According to r2SCAN, rhombohedral Sr3SF3 in R-3 has a r2SCAN-calculated gap in the absence of spin-orbit effects of 1.13 eV. At the r2SCAN level, rhombohedral Ca2CdUS6 in R3 shows a r2SCAN-calculated gap in the absence of spin-orbit effects of 1.31 eV. At the r2SCAN level, tetragonal Zr2OsPtSb2 in I-42d shows a r2SCAN-calculated gap in the absence of spin-orbit effects of 1.44 eV. According to r2SCAN, monoclinic CeS2Br2 in C2/m has a r2SCAN-calculated gap in the absence of spin-orbit effects of 0.76 eV. According to r2SCAN, orthorhombic strontium indium sulfide in Cmcm has a r2SCAN-calculated gap in the absence of spin-orbit effects of 1.23 eV. According to r2SCAN, rhombohedral ordered Mg2Sn0.5Si0.5 in R-3m has a r2SCAN-calculated gap in the absence of spin-orbit effects of 0.19 eV. According to r2SCAN, TlC6OF5 in P-1 has a r2SCAN-calculated gap in the absence of spin-orbit effects of 2.80 eV. At the r2SCAN level, triclinic RbAlBr6 in P1 shows a r2SCAN-calculated gap in the absence of spin-orbit effects of 2.51 eV. At the r2SCAN level, monoclinic PbIn2ThTe4 in P2/m shows a r2SCAN-calculated gap in the absence of spin-orbit effects of 0.53 eV. According to r2SCAN, orthorhombic La2Se2S in Cmc21 has a r2SCAN-calculated gap in the absence of spin-orbit effects of 1.22 eV. According to r2SCAN, orthorhombic rhenium(VII) oxide in P212121 has a r2SCAN-calculated gap in the absence of spin-orbit effects of 3.17 eV. According to r2SCAN, rhombohedral Na3Co(NO2)6 in R-3 has a r2SCAN-calculated gap in the absence of spin-orbit effects of 2.84 eV. According to r2SCAN, monoclinic ordered Ba0.5Sr0.5O2 in C2/m has a r2SCAN-calculated gap in the absence of spin-orbit effects of 3.51 eV. At the r2SCAN level, trigonal Ba3MgSi2O8 in P-3 shows a r2SCAN-calculated gap in the absence of spin-orbit effects of 5.59 eV. At the r2SCAN level, cubic Na6CdI8 in Fm-3m shows a r2SCAN-calculated gap in the absence of spin-orbit effects of 2.99 eV. At the r2SCAN level, orthorhombic CaGaF5 in P212121 shows a r2SCAN-calculated gap in the absence of spin-orbit effects of 6.96 eV.